{"compound": "Na2TaNbSe6", "space_group": "R3", "method": "DFT (PBE)", "conventional cell volume (hexagonal axes, 30 atoms) [Å³]": 756.2}